Li$_2$Co$_2$(PO$_4$)(P$_2$O$_7$) [P1] / r²SCAN+U / magnetic moment 0.00 μB/formula unit
UHf$_3$C$_4$ [Cmmm] / DFT (r2SCAN) / total magnetization per formula unit 0.00 μ_B
AgCuCdSnS$_4$ [I$\bar{4}$] / hybrid DFT (HSE06) / magnetic moment 0.00 μB/formula unit
Sr$_2$CoPd$_3$Ge$_4$ [P$\bar{4}$m2] / PBEsol+SOC (remark: another spin order may be lower) / magnetic moment 0.92 μB/formula unit
Ca3Ni6Pd2Pt [R-3m] / DFT (r2SCAN) / net moment 2.85 μB/formula unit
Ca3YV4O12 [Pm] / DFT (r2SCAN) / total spin moment per formula unit 0.00 μB
VWSe2Te2 [P3m1] / rVV10 (remark: another spin order may be lower) / total magnetic moment 0.90 μB per formula unit
YCuO$_2$ [P$\bar{6}$m2] / r²SCAN+U / magnetic moment per formula unit 0.00 μB
Ca$_2$MoO$_5$ [C2] / hybrid DFT (HSE06) / total magnetic moment 0.00 μB per formula unit
HfCoNiSi$_2$ [I$\bar{4}$m2] / r²SCAN+rVV10 (remark: other calculations of this phase find no net moment) / magnetic moment 1.20 μB per formula unit
Fe$_2$NiPt$_4$In [Fmmm] / DFT-PBEsol (remark: another spin order may be lower) / magnetic moment per formula unit 7.54 μB
BiCuOSe [P4/nmm] / hybrid DFT (HSE06) / total magnetic moment 0.00 μB/formula unit
Cs$_2$MoCl$_4$ [P4/mmm] / r²SCAN+U+rVV10 / magnetic moment per formula unit 0.00 μB
Cu$_4$HgZnSi$_2$S$_8$ [P$\bar{4}$2m] / DFT (r2SCAN) / total magnetic moment per formula unit 0.00 μB
Ti$_3$Ag$_3$Pd$_2$ [R$\bar{3}$m] / DFT-PBEsol / net moment per formula unit 0.32 μB
rock-salt PuAs / r²SCAN-L (remark: other calculations of this phase find no net moment) / total magnetic moment 4.99 μB per formula unit
CsMg2BiSe [Cmcm] / r²SCAN+rVV10 / net moment 0.00 μB/formula unit
Sr$_4$Bi$_3$ [I$\bar{4}$3d] / r²SCAN+rVV10 / net moment per formula unit 0.00 μB
trigonal K3SmSb2O6 [P-3m1] / DFT (r2SCAN) (remark: 4f moments left out) / magnetic moment 0.00 μB/formula unit
Mn$_7$FePd$_6$Ni$_2$ [C2] / DFT-PBEsol (remark: not the ground state) / total magnetic moment per formula unit 33.59 μB
ScFe$_5$ [P6/mmm] / DFT (r2SCAN) (remark: another spin order may be lower) / total spin moment 11.66 μB per formula unit
AuInSe$_2$ [Pccm] / r²SCAN+rVV10 / total magnetic moment 0.00 μB per formula unit
Na$_6$Zn$_5$Mo$_{11}$N$_{22}$ [P3m1] / r²SCAN+rVV10 (remark: the magnetic order is undecided) / net magnetic moment 0.00 μB/formula unit
MnP$_2$S$_8$ [P$\bar{1}$] / r²SCAN+rVV10 / magnetic moment 0.00 μB/formula unit
Cs$_4$Ba$_3$Mg$_{10}$P$_{10}$ [I4/mmm] / DFT (r2SCAN) / total magnetic moment per formula unit 0.00 μB
Zr$_2$SnC MAX phase / DFT (r2SCAN) / magnetic moment 0.00 μB per formula unit
Hf$_2$FeIr$_3$ [Cmmm] / r²SCAN+rVV10 (remark: another spin order may be lower) / total magnetic moment 2.96 μB per formula unit
ScSnS$_2$Br [Pnma] / r²SCAN+rVV10 / magnetic moment 0.00 μB/formula unit
PbGe$_{26}$Te$_{27}$ [Fm$\bar{3}$m] / HSEsol / net magnetic moment 0.00 μB/formula unit
VPF [Cmmm] / DFT-PBE (remark: not the ground state) / magnetic moment 1.10 μB/formula unit
Mg$_{30}$CoAlO$_{32}$ [P4/mmm] / r²SCAN+U (remark: the magnetic order is undecided) / magnetic moment per formula unit 2.00 μB
LiPt$_2$CuH [P4/mmm] / DFT (r2SCAN) / magnetic moment per formula unit 0.00 μB